DFT-PBEsol predicts that ScIn₂AlN₄ (R-3m) has a min. optical phonon freq. at Γ (imag. as negative) of 92.88 1/cm, a mean clamped-ion dielectric constant of 8.404 and a zero-frequency electronic refractive index (directional average) of 2.899.
PET-MAD-S 1.6 (machine-learned potential) gives YMoC₂ (P6₃/mmc) a min. optical phonon freq. at Γ (imag. as negative) of 123.9 1/cm.
DFT-r2SCAN gives Cd₃SnSe₄ (I-42m) a min. optical phonon freq. at Γ (imag. as negative) of 32.42 1/cm, a mean clamped-ion dielectric constant of 7.204 and a zero-frequency electronic refractive index (directional average) of 2.684.
DFT-HSE06 gives CuFe2IO6 (R3) a min. optical phonon freq. at Γ (imag. as negative) of 52.27 1/cm.